Simulation summary

According to r²SCAN+rVV10, a TbTe(100) [Fm-3m]/Cu(111) [Fm-3m] junction has a work of separation of 1.58 J/m², a shortest distance across of 2.72 Å and a contact potential of -1.53 eV. According to r²SCAN+rVV10, a MgTa2O6(100) [P4_2/mnm]/AuI(001) [P4_2/ncm] junction has a work of separation of 0.183 J/m², a shortest distance across of 3.11 Å and an interface dipole of 0.0566 eV.